First-principles data

Within r2SCAN+U, scaled to measurement, Ca1 F8 Li2 Zr1 in #119 is found to have a Mn²⁺ emission energy (r2SCAN+U) of 2.11 eV.